DFT results

[MACE-MPA-0+D3(BJ) (machine-learned potential)] MgAl2SnO6 [R32]: volume of the unit cell (hexagonal axes) = 289.5 Å³, number of atoms in the cell = 30
[r2SCAN] YZrZn2 [Fm-3m]: volume of the conventional unit cell = 325.6 Å³, number of atoms in the cell = 16
[r2SCAN] Ag5I4Cl [R3m]: conventional cell volume (hexagonal axes) = 1012 Å³, number of formula units Z = 3
[r2SCAN] LaRh4Ge6 [I-42m]: cell volume V (Z = 2) = 393.8 Å³